Computed values

## Cr$_2$Cu$_3$Sb$_4$ (No. 194), antimony-121 Mössbauer spectra
r2SCAN results
average isomer shift relative to InSb: 0.15 mm/s